Simulation summary

Within r²SCAN, the (0001) surface plane of zinc aluminum boride (Zn6Al10B) (R3m, No. 160) (slab: large) is found to have a r2SCAN-calculated hydrogen adsorption energy ΔE_H of 0.14 eV, a r2SCAN-calculated nitrogen adsorption energy ΔE_N of -1.25 eV and a r²SCAN adsorption energy difference ΔE_H* − ΔE_N* of 1.40 eV.

The (001) surface plane of Ca-Cu-Ga compound CaCu9Ga4 (I4/mcm, No. 140) (slab: large) was studied in r²SCAN, where its r2SCAN-calculated hydrogen adsorption energy ΔE_H equals -0.195 eV.

Zn5Ga16Sn3SbAs23 (001) (P1, No. 1) was studied in r²SCAN, where its r2SCAN-calculated hydrogen adsorption energy ΔE_H equals -0.69 eV, its r2SCAN-calculated oxygen adsorption energy ΔE_O equals -0.50 eV and its r²SCAN adsorption energy difference ΔE_H* − ΔE_O* equals -0.20 eV.